DFT results

INbO2 in #62 was studied in r²SCAN+rVV10, where its Cv (T = 50 K) equals 21.6 J/(mol K), its Cv (T = 100 K) equals 44.4 J/(mol K), its Cv (T = 200 K) equals 68.8 J/(mol K), its Cv (T = 298 K) equals 80.4 J/(mol K), its Cv (T = 600 K) equals 93.6 J/(mol K) and its Cv (T = 1000 K) equals 97.2 J/(mol K).
Within r²SCAN+rVV10, TlAg2TcBr8 in P-1 is found to have an energy above the hull (EAH) of 47 meV per atom, a crystal binding energy relative to isolated atoms of 2.80 eV/atom, an electronic DOS g(E_F) of 0.10 per eV per atom, a band value of the electronic specific heat coefficient of 2.9 mJ/(mol K²), a density of 5.65 g cm⁻³ and a formation energy with SOC of -0.521 eV/atom.
Within PBEsol+DMFT, intermetallic NbAl6 in #12 (-0.8% axial strain in the [001] direction) is found to have a Sommerfeld coefficient of 8.183 mJ/(mol K²).
intermetallic Fe5Pt6Al in #65 was studied in r2SCAN, where its energy above the hull (EAH) equals 6 meV per atom, its crystal binding energy relative to isolated atoms equals 5.55 eV/atom, its electronic DOS g(E_F) equals 0.53 per eV per atom, its band value of the electronic specific heat coefficient equals 14.9 mJ/(mol K²), its density equals 14.62 g cm⁻³ and its formation energy with SOC equals -0.446 eV/atom.